Simulation summary

r2SCAN gives TaMoAu in P21/m a nearest neighbours (Ta–Mo) of 2.74 Å and a nearest neighbours (Ta–Au) of 2.79 Å.
r2SCAN predicts that tetragonal Ta2Ni9Ge in No. 123 has a nearest neighbours (Ta–Ni) of 2.52 Å, a nearest neighbours (Ni–Ge) of 2.53 Å and a nearest neighbours (Ni–Ni) of 2.53 Å.
r2SCAN gives orthorhombic ordered Zn2Ga0.5Al0.5 in No. 47 a nearest neighbours (Zn–Al) of 2.69 Å, a nearest neighbours (Zn–Zn) of 2.69 Å and a nearest neighbours (Zn–Ga) of 2.71 Å.
r2SCAN+U predicts that monoclinic KSr2NpBr8 in No. 10 has a nearest neighbours (Np–Br) of 2.89 Å, a nearest neighbours (Sr–Br) of 3.00 Å and a nearest neighbours (K–Br) of 3.16 Å.
r2SCAN+rVV10 gives trigonal RbPbLaCl6 in No. 163 a nearest neighbours (La–Cl) of 2.80 Å, a nearest neighbours (Pb–Cl) of 2.89 Å and a nearest neighbours (Rb–Cl) of 3.25 Å.
r2SCAN+rVV10 predicts that tetragonal Tl2ZnSnSe4 in No. 121 has a nearest neighbours (Zn–Se) of 2.50 Å, a nearest neighbours (Sn–Se) of 2.55 Å and a nearest neighbours (Tl–Tl) of 3.30 Å.
r2SCAN gives cubic Sr2ZrNbO6 in No. 225 a nearest neighbours (Nb–O) of 2.01 Å, a nearest neighbours (Zr–O) of 2.08 Å and a nearest neighbours (Sr–O) of 2.89 Å.
r2SCAN predicts that hexagonal YZrCu2Ga2 in No. 187 has a nearest neighbours (Cu–Ga) of 2.46 Å, a nearest neighbours (Zr–Cu) of 2.82 Å and a nearest neighbours (Y–Ga) of 3.09 Å.
r2SCAN+rVV10 gives monoclinic BaSr3Ir in No. 4 a nearest neighbours (Ba–Ir) of 2.80 Å and a nearest neighbours (Sr–Ir) of 2.91 Å.
r2SCAN gives rhombohedral BaSi(PO4)2 in No. 166 a nearest neighbours (P–O) of 1.52 Å, a nearest neighbours (Si–O) of 1.75 Å and a nearest neighbours (Ba–O) of 2.92 Å.
r2SCAN predicts that Sr5Ni2Sb in I4/mcm has a nearest neighbours (Ni–Ni) of 2.30 Å, a nearest neighbours (Sr–Ni) of 3.12 Å and a nearest neighbours (Sr–Sb) of 3.50 Å.
r2SCAN predicts that tetragonal TaNb2Zn in No. 99 has a nearest neighbours (Ta–Zn) of 2.80 Å, a nearest neighbours (Nb–Zn) of 2.81 Å and a nearest neighbours (Nb–Nb) of 2.82 Å.
r2SCAN predicts that triclinic Ni2Pd5Au2 in No. 2 has a nearest neighbours (Ni–Pd) of 2.59 Å and a nearest neighbours (Ni–Au) of 2.71 Å.
r2SCAN gives trigonal Ba3CaGe2O6 in No. 164 a nearest neighbours (Ge–O) of 1.85 Å, a nearest neighbours (Ca–O) of 2.29 Å and a nearest neighbours (Ba–O) of 2.80 Å.
r2SCAN+U gives triclinic V2O3F3 in No. 1 a nearest neighbours (V–O) of 1.61 Å and a nearest neighbours (V–F) of 1.85 Å.
r2SCAN predicts that Sr20Ta8O39 in P1 has a nearest neighbours (Ta–O) of 1.87 Å and a nearest neighbours (Sr–O) of 2.38 Å.
r2SCAN gives RuRh3 in Pm-3m a nearest neighbours (Ru–Rh) of 2.68 Å.
r2SCAN gives orthorhombic Y2Zn5Si in No. 63 a nearest neighbours (Zn–Si) of 2.41 Å, a nearest neighbours (Zn–Zn) of 2.48 Å and a nearest neighbours (Y–Zn) of 3.00 Å.
r2SCAN gives monoclinic NaInGe2O6 in No. 15 a nearest neighbours (Ge–O) of 1.72 Å, a nearest neighbours (In–O) of 2.09 Å and a nearest neighbours (Na–O) of 2.43 Å.
r2SCAN+U gives K2BaUF8 in I-4m2 a nearest neighbours (U–F) of 2.31 Å, a nearest neighbours (Ba–F) of 2.66 Å and a nearest neighbours (K–F) of 2.69 Å.
r2SCAN predicts that cubic Mg16TaAl12 in No. 217 has a nearest neighbours (Al–Al) of 2.61 Å, a nearest neighbours (Mg–Al) of 2.89 Å, a nearest neighbours (Mg–Mg) of 3.02 Å and a nearest neighbours (Mg–Ta) of 3.08 Å.
r2SCAN gives orthorhombic TlIn3F10 in No. 51 a nearest neighbours (In–F) of 2.08 Å and a nearest neighbours (Tl–F) of 2.67 Å.
r2SCAN predicts that tetragonal ZrZnAl2 in No. 123 has a nearest neighbours (Zn–Al) of 2.86 Å and a nearest neighbours (Zr–Al) of 2.86 Å.
r2SCAN predicts that LaAg2Ga2 in I4/mmm has a nearest neighbours (Ga–Ga) of 2.44 Å, a nearest neighbours (Ag–Ga) of 2.64 Å and a nearest neighbours (La–Ga) of 3.40 Å.
r2SCAN+U predicts that orthorhombic K2InCrF6 in No. 59 has a nearest neighbours (Cr–F) of 1.88 Å, a nearest neighbours (In–F) of 2.37 Å and a nearest neighbours (K–F) of 2.63 Å.
r2SCAN+rVV10 predicts that monoclinic CdBiSb in No. 12 has a nearest neighbours (Cd–Sb) of 2.97 Å and a nearest neighbours (Cd–Bi) of 3.12 Å.
r2SCAN+rVV10 gives monoclinic Nb2PtSe4S2 in No. 12 a nearest neighbours (Pt–S) of 2.33 Å, a nearest neighbours (Pt–Se) of 2.46 Å, a nearest neighbours (Nb–S) of 2.50 Å and a nearest neighbours (Nb–Se) of 2.61 Å.
r2SCAN gives orthorhombic Mg4GaSi3 in No. 25 a nearest neighbours (Si–Si) of 2.42 Å, a nearest neighbours (Ga–Si) of 2.44 Å, a nearest neighbours (Mg–Si) of 2.68 Å and a nearest neighbours (Mg–Ga) of 2.70 Å.
r2SCAN gives hexagonal YMg2Cu9 in No. 194 a nearest neighbours (Cu–Cu) of 2.45 Å, a nearest neighbours (Mg–Cu) of 2.87 Å and a nearest neighbours (Y–Cu) of 2.87 Å.
r2SCAN+rVV10 predicts that monoclinic Cs3PaNp2Te6 in No. 12 has a nearest neighbours (Pa–Te) of 3.15 Å, a nearest neighbours (Np–Te) of 3.18 Å and a nearest neighbours (Cs–Te) of 3.77 Å.
r2SCAN gives orthorhombic HfMnSi2 in No. 55 a nearest neighbours (Si–Si) of 2.35 Å, a nearest neighbours (Mn–Si) of 2.36 Å and a nearest neighbours (Hf–Si) of 2.69 Å.
r2SCAN gives orthorhombic La3Ni6Sb5 in No. 59 a nearest neighbours (Ni–Ni) of 2.50 Å, a nearest neighbours (Ni–Sb) of 2.52 Å and a nearest neighbours (La–Ni) of 3.24 Å.